Calculated properties

| compound | space group | theory | result |
|---|---|---|---|
| Ca2CrN2 | C2/m | r²SCAN+rVV10 | D(E) averaged from about 0.2 eV below to about 0.2 eV above EF 0.279 states/eV per atom |
| Ir2In2B | Immm | r²SCAN | small-sphere absorption in water over the 400–700 nm range 20 μm²/μm³; small-sphere absorption in water over the 700–1350 nm range 8.0 μm²/μm³ |